First-principles data

YFe3Ge2 (P63/mmc); r2SCAN; N(EF): 0.56 per eV per atom
manganese (I4/mmm); r2SCAN; N(EF): 0.70 per eV per atom
Ba2SrMg3 (P4/mmm); r2SCAN; N(EF): 0.75 per eV per atom
ScTi2AlN (P4/mmm); r2SCAN; N(EF): 0.77 per eV per atom
CaSc3Pt4 (P4/mmm); r2SCAN; N(EF): 0.48 per eV per atom
MgCoIn (Pmmm); r2SCAN; N(EF): 0.13 per eV per atom
Te (Pm-3m); r2SCAN+rVV10; N(EF): 0.54 per eV per atom
Sc4MnRh5 (P4/mmm); r2SCAN; N(EF): 0.24 per eV per atom
SrYMg2 (P4/mmm); r2SCAN; N(EF): 0.75 per eV per atom
YMg2Co (Cmcm); r2SCAN; N(EF): 0.42 per eV per atom
NbPd3Pt4 (I4/mmm); r2SCAN; N(EF): 0.69 per eV per atom
WMn4Ru (F-43m); r2SCAN; N(EF): 0.80 per eV per atom